At the r2SCAN+rVV10 level, ZrW4Se10 (P-3m1) shows a unit-cell volume of 323.0 Å³ and a number of atoms in the cell of 15.